First-principles data

Calculations on monoclinic TaW (P2$_1$/m) with r²SCAN yield an E above hull of 40 meV/atom, an E$_{coh}$ of 8.03 eV atom⁻¹, a DOS at E$_F$ of 0.77 per eV per atom, a Sommerfeld constant without mass enhancement of 3.62 mJ/(mol K²), a ρ of 18.03 g/cm³ and a spin-orbit-corrected formation energy per atom of -0.064 eV atom⁻¹. With r²SCAN, we obtain for orthorhombic HoAu$_3$ (Pmmn) (remark: 4f levels left out) an E above hull of 0.0 meV/atom, a DOS at E$_F$ of 0.32 per eV per atom, a Sommerfeld constant without mass enhancement of 2.96 mJ/(mol K²), a ρ of 16.1 g/cm³ and a spin-orbit-corrected formation energy per atom of -0.784 eV atom⁻¹. With r²SCAN, we obtain for Ba28Al11 (Imm2) an E above hull of 24 meV/atom, an E$_{coh}$ of 2.60 eV atom⁻¹, a DOS at E$_F$ of 0.58 per eV per atom, a Sommerfeld constant without mass enhancement of 53.0 mJ/(mol K²) and a ρ of 3.90 g/cm³. Calculations on tetragonal YNiCuGe$_2$ (I$\bar{4}$m2) with r²SCAN yield an E above hull of 5 meV/atom, an E$_{coh}$ of 4.71 eV atom⁻¹, a DOS at E$_F$ of 0.36 per eV per atom, a Sommerfeld constant without mass enhancement of 4.30 mJ/(mol K²) and a ρ of 7.28 g/cm³. Calculations on tetragonal La$_2$RuIr$_3$As$_4$ (P$\bar{4}$m2) with r²SCAN yield an E above hull of 1 meV/atom, an E$_{coh}$ of 5.61 eV atom⁻¹, a DOS at E$_F$ of 0.40 per eV per atom, a Sommerfeld constant without mass enhancement of 9.4 mJ/(mol K²), a ρ of 11.19 g/cm³ and a spin-orbit-corrected formation energy per atom of -0.905 eV atom⁻¹. With r²SCAN, we obtain for tetragonal FePdPtAu (P4mm) an E above hull of 43 meV/atom, an E$_{coh}$ of 4.65 eV atom⁻¹, a DOS at E$_F$ of 0.46 per eV per atom, a Sommerfeld constant without mass enhancement of 4.32 mJ/(mol K²), a ρ of 15.15 g/cm³ and a spin-orbit-corrected formation energy per atom of -0.174 eV atom⁻¹. With r²SCAN, we obtain for TiNb2Ir (Ama2) an E above hull of 0.0 meV/atom, an E$_{coh}$ of 6.73 eV atom⁻¹, a DOS at E$_F$ of 0.71 per eV per atom, a Sommerfeld constant without mass enhancement of 6.72 mJ/(mol K²), a ρ of 10.7 g/cm³ and a spin-orbit-corrected formation energy per atom of -0.569 eV atom⁻¹. With r2SCAN+rVV10, we obtain for MgHf4Te8 (R-3m) an E above hull of 36 meV/atom, an E$_{coh}$ of 4.67 eV atom⁻¹, a DOS at E$_F$ of 0.38 per eV per atom, a Sommerfeld constant without mass enhancement of 11.6 mJ/(mol K²), a ρ of 7.63 g/cm³ and a spin-orbit-corrected formation energy per atom of -0.921 eV atom⁻¹. Calculations on rhombohedral SrAu$_9$Bi$_2$ (R$\bar{3}$m) with r²SCAN yield an E above hull of 16 meV/atom, an E$_{coh}$ of 3.33 eV atom⁻¹, a DOS at E$_F$ of 0.36 per eV per atom, a Sommerfeld constant without mass enhancement of 10.2 mJ/(mol K²), a ρ of 14.69 g/cm³ and a spin-orbit-corrected formation energy per atom of -0.216 eV atom⁻¹. With r²SCAN, we obtain for orthorhombic ScHfRu (Amm2) an E above hull of 87 meV/atom, an E$_{coh}$ of 6.05 eV atom⁻¹, a DOS at E$_F$ of 0.61 per eV per atom, a Sommerfeld constant without mass enhancement of 4.35 mJ/(mol K²), a ρ of 9.57 g/cm³ and a spin-orbit-corrected formation energy per atom of -0.494 eV atom⁻¹. Calculations on tetragonal ScMn$_4$P$_2$ (P4$_2$/mnm) with r²SCAN yield an E above hull of 40 meV/atom, an E$_{coh}$ of 4.09 eV atom⁻¹, a DOS at E$_F$ of 0.52 per eV per atom, a Sommerfeld constant without mass enhancement of 8.54 mJ/(mol K²) and a ρ of 5.73 g/cm³. With r²SCAN, we obtain for Y4PtGa3 (Pmm2) an E above hull of 38 meV/atom, an E$_{coh}$ of 4.71 eV atom⁻¹, a DOS at E$_F$ of 0.80 per eV per atom, a Sommerfeld constant without mass enhancement of 15.04 mJ/(mol K²), a ρ of 6.73 g/cm³ and a spin-orbit-corrected formation energy per atom of -0.870 eV atom⁻¹.